{"compound": "monoclinic SrPd2Sn2", "space_group": "P21/m", "method": "DFT (r2SCAN)", "real permittivity ε′ at 633 nm": -11, "imaginary dielectric function ε_2(633 nm)": 9.4}
{"compound": "SmBiMoO5", "space_group": "P4/m", "method": "r²SCAN+rVV10", "remark": "4f moments left out; the magnetic order is undecided", "largest local moment [Bohr magnetons]": 0.33, "saturation magnetisation μ_0M_s [T]": 0.00}
{"compound": "TlBr(110)/Bi2Te3(0001) junction", "method": "r²SCAN+rVV10", "W_sep [J m-2]": 0.295, "shortest nearest-neighbour distance across the interface [Å]": 3.50, "interface dipole [eV]": 3.02e-05}
{"compound": "LaAgZnSb2", "space_group": "P3m1", "method": "PET-MAD-S 1.6 (machine-learned potential)", "lowest zone-center optical phonon frequency (negative if imaginary) [cm^-1]": 49.35}
{"compound": "orthorhombic Ba2SrO3", "space_group": "Immm", "method": "DFT-PBEsol", "calculated E_g^dir [eV]": 2.020}
{"compound": "rhombohedral Ir3In2S2", "space_group": "R-3m", "method": "DFT (r2SCAN)", "N(E_F) with SOC [per eV per atom]": 0.62}
{"compound": "Nb2RuAu", "space_group": "P4/mmm", "system": "99Ru Mössbauer spectrum", "method": "DFT (r2SCAN)", "isomeric shift of ruthenium referred to Ru metal [mm/s]": -0.14, "quadrupole coupling eQV_zz at the Ru site [mm/s]": -0.11, "electric field gradient V_zz at Ru [×10²¹ V/m²]": -1.36, "(V_xx − V_yy)/V_zz at the Ru site": 0.00}
{"compound": "Eu2AmMoO6", "space_group": "P-1", "method": "r²SCAN+U", "mean Bader charge on europium atoms [e]": 1.78, "mean Bader charge on americium atoms [e]": 2.07, "mean Bader charge on molybdenum atoms [e]": 2.31, "mean Bader charge on oxygen atoms [e]": -1.32}
{"compound": "HfGe2(010) contact on AlGaN2(100) [wurtzite (11-20)]", "method": "r²SCAN+rVV10 with HSE06 band edges", "remark": "this method failed a lab check: a barrier's change between two metals on one substrate", "n-type Schottky barrier height [eV]": 1.11, "p-type Schottky barrier height [eV]": 3.27}
{"compound": "tetragonal FeCo2Al4", "space_group": "I4/mmm", "method": "DFT (r2SCAN)", "iron 3d occupation number per atom": 7.1, "barycentre of the filled part of the Fe 3d band referenced to the Fermi energy [eV]": -1.85, "cobalt 3d occupation number per atom": 8.1, "barycentre of the filled part of the Co 3d band referenced to the Fermi energy [eV]": -1.84, "aluminum 3p occupation number per atom": 2.2, "barycentre of the filled part of the Al 3p band referenced to the Fermi energy [eV]": -3.87}
{"compound": "cubic SrPdF6", "space_group": "Fm-3m", "method": "HSEsol", "lowest zone-center optical phonon frequency (negative if imaginary) [cm^-1]": -31.81}
{"compound": "InP(110)/TiNiSn(110) heterointerface", "method": "r²SCAN+rVV10 with HSE06 band edges", "valence band offset ΔE_v (positive if lower in the substrate) [eV]": -0.801, "conduction band offset ΔE_c (positive if lower in the substrate) [eV]": -0.0144}
{"compound": "trigonal CoSbAsO6", "space_group": "P-31c", "method": "r²SCAN+U", "arsenic 4s occupation number per atom": 0.7, "DOS-weighted average of E − E_VBM over occupied As 4s states [eV]": -9.84, "arsenic 4p occupation number per atom": 1.1, "DOS-weighted average of E − E_VBM over occupied As 4p states [eV]": -5.73, "oxygen 2p occupation number per atom": 5.0, "DOS-weighted average of E − E_VBM over occupied O 2p states [eV]": -3.02}
{"compound": "tetragonal La3VN5", "space_group": "I4/mcm", "method": "DFT (r2SCAN)", "electric field gradient V_zz at V [×10²¹ V/m²]": -2.79, "(V_xx − V_yy)/V_zz at the V site": 0.00, "V quadrupolar coupling magnitude [MHz]": 3.51, "highest NQR transition frequency for V [MHz]": 0.751}
{"compound": "tetragonal Sr2MnRh4Ge3", "space_group": "P-4m2", "method": "DFT (r2SCAN)", "formation energy from the elements [eV/atom]": -0.72}
{"compound": "orthorhombic Pd2Sb", "space_group": "Cmc21", "method": "DFT (r2SCAN)", "remark": "metallic, and in good metals electrons carry most of the heat", "bulk/shear modulus ratio": 3.29, "v_l [km/s]": 4.29, "shear sound velocity [km/s]": 1.99, "mean sound speed [km/s]": 2.24, "Debye temperature [K]": 257, "glass limit of κ_lat [W/(m K)]": 0.68}
{"compound": "zinc oxide", "system": "indium–silver complex (In_Zn–Ag_Zn)", "method": "PBE0", "transition level ε(0/1+) measured from the VBM [eV]": 1.14}
{"compound": "monoclinic ordered GeBr0.5Cl1.5", "space_group": "C2/m", "method": "r²SCAN+rVV10", "electric field gradient V_zz at Br [×10²¹ V/m²]": -23.2, "(V_xx − V_yy)/V_zz at the Br site": 0.19, "Br quadrupolar coupling magnitude [MHz]": 173, "highest NQR transition frequency for Br [MHz]": 87.2}
{"compound": "tetragonal ordered Mg0.5Zn0.5SnAs2", "space_group": "I-4", "system": "ε_biax = +1% in the (100) plane", "method": "PET-OMat-S (machine-learned potential)", "lowest zone-center optical phonon frequency (negative if imaginary) [cm^-1]": 58.94}
{"compound": "Bi(0001) on WO3(001) (monoclinic tungsten trioxide structure)", "method": "r²SCAN+rVV10", "remark": "this method failed a lab check: a work of adhesion's change between two substrates", "W_sep [J m-2]": 0.470, "work of adhesion (capped at twice the metal surface energy) [J m-2]": 0.471, "Young's contact angle [degrees]": 59.1}
{"compound": "zinc-blende InP", "space_group": "F-43m", "method": "optB86b-vdW", "B_0 [GPa]": 63, "measured": "bulk modulus = 72 GPa (zincblende)"}
{"compound": "orthorhombic ScCuP2", "space_group": "Fmm2", "method": "DFT (r2SCAN)", "calculated band gap [eV]": 0.00}
{"compound": "monoclinic Fe7Ga3", "space_group": "C2/m", "method": "hybrid DFT (HSE06)", "magnetic moment per atom [μ_B/atom]": 1.91}
{"compound": "tetragonal ScRuCu2", "space_group": "P4/mmm", "method": "DFT (r2SCAN)", "volume dependence of the magnetic moment, ∂ln m/∂ln V": 4.16, "incompressibility K [GPa]": 149}
{"compound": "TiSi(010)/Si(110) contact with C dopant atoms on interfacial Si sites", "system": "1.59×10¹⁴ cm⁻²", "method": "hybrid DFT (HSE06)", "remark": "another sort of site lies lower; an idealized interface; the same calculation in r2SCAN failed its lab check", "ΔSBH for electrons (doped − undoped) [eV]": 0.05}
{"compound": "triclinic V4O5F7", "space_group": "P1", "method": "r²SCAN+U", "Néel point [K]": 48, "molecular-field ordering temperature [K]": 198, "paramagnetic Curie–Weiss temperature [K]": 118, "bandwidth of the spin-wave dispersion [meV]": 209, "max. magnon speed [km/s]": 7.0, "lowest magnon velocity [km/s]": 1.8}
{"compound": "hexagonal VCo7", "space_group": "P-6m2", "system": "iron substitutional on cobalt (site 2 of 3), substitution level 1/21", "method": "DFT (r2SCAN)", "remark": "doubtful", "lattice parameter a [Å]": 4.992, "lattice constant c [Å]": 4.039, "mean dopant-site bond length (CN = 12) [Å]": 2.506, "per-atom volume change ΔV/V_0 [%]": 0.537}
{"compound": "orthorhombic C6H10N2O4", "space_group": "Ibam", "method": "DFT (LDA)", "calculated E_g^dir [eV]": 1.509}
{"compound": "trigonal Mn2TiS6", "space_group": "P-3m1", "method": "r²SCAN+rVV10", "ab-plane effective electron mass [mₑ]": 0.51, "c-axis electron effective mass [mₑ]": 47}
{"compound": "monoclinic Sr2SnGe2", "space_group": "P2/m", "method": "vdW-DF3-opt2", "density of states within about 0.4 eV of the Fermi energy [states/eV per atom]": 0.393}
{"compound": "largely disordered NiY on amorphous Al2O3 with 2 O/nm² between them", "method": "r²SCAN with HSE06 band edges", "remark": "a learned potential made the glass; doubtful", "p-type Schottky barrier height [eV]": 4.96}
{"compound": "MnIn(BO3)2", "space_group": "P-1", "method": "r²SCAN+U", "elastic stiffness constant C44 [GPa]": 71.1, "elastic stiffness constant C55 [GPa]": 70.3, "elastic stiffness constant C66 [GPa]": 99.1, "elastic stiffness constant C14 [GPa]": -31.4, "elastic stiffness constant C15 [GPa]": -19.6, "elastic stiffness constant C16 [GPa]": 21.2}